1. Mn7As10O18Br8 [P-1, triclinic]: r2SCAN+U+rVV10 energy barrier for interlayer sliding 5.31 meV Å⁻²
2. 1T-NiTe2 [P-3m1]: rev-vdW-DF2 energy barrier for interlayer sliding 10.79 meV Å⁻², barrier height for layer gliding (at the higher-barrier gap where there are two) 10.79 meV Å⁻²